First-principles data

crystal, symmetry, theory, result
Mg2Cu2SbAs, Pm, r2SCAN meta-GGA, density of states at the Fermi energy including spin-orbit interaction 0.07 per eV per atom
Ba₃Sb₂O₇, No. 139, r2SCAN meta-GGA, density of states at the Fermi energy including spin-orbit interaction 0.14 per eV per atom
Cs2PtHg, P-3m1, r2SCAN meta-GGA, density of states at the Fermi energy including spin-orbit interaction 0.27 per eV per atom
La₂NTe, No. 129, r2SCAN+rVV10, density of states at the Fermi energy including spin-orbit interaction 0.45 per eV per atom
LiNbPt6, P4/mmm, r2SCAN meta-GGA, density of states at the Fermi energy including spin-orbit interaction 0.65 per eV per atom; E_coh with spin-orbit coupling 5.46 eV/atom
Y6PtSn2, P-62m, r2SCAN meta-GGA, density of states at the Fermi energy including spin-orbit interaction 0.61 per eV per atom
PdPt₁₄Zn, No. 38, r2SCAN meta-GGA, density of states at the Fermi energy including spin-orbit interaction 1.45 per eV per atom
WCrFeAl, No. 216, r2SCAN meta-GGA, density of states at the Fermi energy including spin-orbit interaction 0.49 per eV per atom; E_coh with spin-orbit coupling 4.77 eV/atom
Rh₃Zn₂Sn, No. 123, r2SCAN meta-GGA, density of states at the Fermi energy including spin-orbit interaction 0.24 per eV per atom
Y₂CoPt₃Ge₄, No. 115, r2SCAN meta-GGA, density of states at the Fermi energy including spin-orbit interaction 0.45 per eV per atom
Sc₂Fe₃Ir, No. 166, r2SCAN meta-GGA, density of states at the Fermi energy including spin-orbit interaction 0.39 per eV per atom; E_coh with spin-orbit coupling 5.18 eV/atom
Hf₂Co₄P₃, No. 189, r2SCAN meta-GGA, density of states at the Fermi energy including spin-orbit interaction 0.37 per eV per atom; E_coh with spin-orbit coupling 5.47 eV/atom
Sr₅In₅Sn, No. 187, r2SCAN meta-GGA, density of states at the Fermi energy including spin-orbit interaction 0.44 per eV per atom
ZnMnSnSe₄, No. 74, r2SCAN meta-GGA, density of states at the Fermi energy including spin-orbit interaction 0.14 per eV per atom
LiAcCu₂Sb₂, No. 164, r2SCAN meta-GGA, density of states at the Fermi energy including spin-orbit interaction 0.08 per eV per atom
LuPt, No. 62, r2SCAN meta-GGA, density of states at the Fermi energy including spin-orbit interaction 0.52 per eV per atom; E_coh with spin-orbit coupling 6.01 eV/atom